DFT (r2SCAN) predicts that Li3W4O12 in Im-3m, No. 229 has a cell volume V of 453.9 Å³, a number of formula units Z of 2 and a volume per atom of 11.95 Å³.
DFT (r2SCAN) predicts that TmBi2O4Cl in P4/mmm has a volume of the conventional unit cell of 131.2 Å³, a number of formula units Z of 1 and a volume per atom of 16.40 Å³.
DFT (r2SCAN) predicts that Zn3CoS4 in P-43m, No. 215 has a volume of the conventional unit cell (8 atoms) of 154.7 Å³.
MACE-MPA-0 (machine-learned potential) gives TiSiC2 in P6_3mc, No. 186 a cell volume V (Z = 2) of 94.83 Å³ and a volume per atom of 11.85 Å³.
DFT (r2SCAN) gives Sr2NdMn2O7 in I4/mmm a unit cell volume of 294.7 Å³ and a number of formula units Z of 2.
GAM gives Y2SeS in R3m a conventional cell volume (hexagonal axes) of 280.7 Å³, a number of atoms in the cell of 12 and a volume per atom of 23.39 Å³.
PET-OMat-S (machine-learned potential) predicts that Ba2LaAg3O7 in Pmmm has a unit cell volume (Z = 1) of 213.8 Å³.
GFN1-xTB (tight binding) predicts that BiTe in P6_3/mmc, No. 194 has a volume of the conventional unit cell of 154.9 Å³, a number of formula units Z of 2 and a volume per atom of 38.72 Å³.
r2SCAN+D3(BJ) gives C5H4N2O3S2 in P-1, No. 2 a unit-cell volume of 345.2 Å³ and a number of atoms in the cell of 32.
DFT (r2SCAN) gives Au2As2P in C2/m, No. 12 a cell volume of 433.4 Å³ and a number of formula units Z of 4.
SevenNet-l3i5 (machine-learned potential) predicts that Ba2Mg2As2O in I4/mmm, No. 139 has a cell volume (14 atoms) of 349.1 Å³ and a volume per atom of 24.94 Å³.
hybrid DFT (HSE06) predicts that RbSn2Br5 in I4/mcm has a volume of the conventional unit cell (Z = 4) of 1118 Å³.
DFT (r2SCAN) predicts that Hf3Ti2TaN6 in C2/m, No. 12 has a volume of the conventional unit cell of 258.2 Å³ and a number of formula units Z of 2.
BEEF-vdW gives MgCd3S3Se in Pmmm a volume of the unit cell of 170.2 Å³ and a number of formula units Z of 1.
PET-MAD-S 1.6 (machine-learned potential) predicts that RaGaAs in P3m1, No. 156 has a unit-cell volume (3 atoms) of 92.01 Å³.
HSE03 predicts that Li2BeGeSe4 in I-4, No. 82 has a unit-cell volume of 345.3 Å³ and a number of formula units Z of 2.
DFT-PBEsol gives Y5RuAg4 in P4/mmm a unit cell volume of 221.2 Å³ and a number of formula units Z of 1.
DFT (r2SCAN) gives Rh2TeO6 in P42/mnm a unit cell volume of 196.0 Å³ and a number of formula units Z of 2.
DFT (r2SCAN) gives Ni2MnTe3 in C2/m, No. 12 a unit cell volume (Z = 4) of 535.2 Å³ and a volume per atom of 22.30 Å³.
DFT (r2SCAN) predicts that La3Pd7Ge4 in C2/m has a conventional cell volume of 537.9 Å³ and a number of formula units Z of 2.
LAK predicts that PdInPb in Ima2, No. 46 has a unit cell volume of 288.0 Å³ and a number of formula units Z of 4.
PET-OMat-S (machine-learned potential) gives HgMg2SeTe2 in I-4m2, No. 119 a cell volume of 390.4 Å³ and a number of formula units Z of 2.
DFT-PBEsol predicts that V2Al in I4/mmm, No. 139 has a cell volume V of 82.98 Å³, a number of atoms in the cell of 6 and a volume per atom of 13.83 Å³.
HISS gives Zr5Zn in P-62m, No. 189 a volume of the unit cell of 133.2 Å³, a number of formula units Z of 1 and a volume per atom of 22.20 Å³.